Calculated properties

Fe2O3 [Ia-3] by r²SCAN+U → total spin moment 0.00 μB per formula unit
K2GeI4 [Pba2] by PBE → total spin moment 0.00 μB per formula unit
LiInUCl6 [P-31c] by r²SCAN+U → total spin moment 2.00 μB per formula unit
MnGaF5 [C2/c] by r²SCAN+U → total spin moment 0.00 μB per formula unit
ThTi2O6 [P-31m] by r2SCAN → total spin moment 0.00 μB per formula unit
LiMoOBr2F3 [P-1] by rev-vdW-DF2 → total spin moment 0.00 μB per formula unit
Re3Ni7 [C2/m] by r2SCAN → total spin moment 0.00 μB per formula unit
Heusler LuAu2In by r2SCAN → total spin moment 0.00 μB per formula unit